Calculated properties

r2SCAN run on La3CoGa5 [P-62m] finished: plasma frequency = 2.20 eV, r.m.s. Fermi speed = 2.46 ×10⁵ m/s, interconnect figure of merit ρλ = 27.7 ×10⁻¹⁶ Ω m², lowest Drude plasma frequency = 1.78 eV, maximum plasma frequency = 2.38 eV, ρλ product along the best axis = 23.2 ×10⁻¹⁶ Ω m²
r2SCAN+rVV10 run on La3Se2S [P-3m1] finished: plasma frequency = 4.73 eV, r.m.s. Fermi speed = 6.27 ×10⁵ m/s, interconnect figure of merit ρλ = 14.8 ×10⁻¹⁶ Ω m², lowest Drude plasma frequency = 4.63 eV, maximum plasma frequency = 4.93 eV, ρλ product along the best axis = 14.1 ×10⁻¹⁶ Ω m²